DFT results

Compound	Space group	Theory	Result
tetragonal GePt6Rh	I-42m	r2SCAN	unit cell volume (Z = 2) 240.8 Å³; volume per atom 15.05 Å³
monoclinic CHf3N2	C2/m	LDA	unit cell volume 137.6 Å³; number of formula units Z 2
monoclinic Al3BGa2N6	Cm	SevenNet-0 (machine-learned potential)	unit cell volume 242.9 Å³; number of atoms in the cell 24
BiSbSe3	Immm	MACE-MPA-0 (machine-learned potential)	unit cell volume 553.4 Å³; number of formula units Z 4